{"compound": "calcium ferrite-type In2SrO4", "method": "r2SCAN+rVV10, averaged at 300 K", "direction-averaged hole mass [m_e]": 4.18}
{"compound": "OsBa3N3", "space_group": "No. 176", "method": "r2SCAN+rVV10, without spin-orbit coupling, averaged at 300 K, over all directions", "direction-averaged hole mass [m_e]": 2.35}
{"compound": "RaSiO3", "space_group": "Pm-3m", "method": "r2SCAN, averaged at 300 K, over all directions", "direction-averaged hole mass [m_e]": 1.23}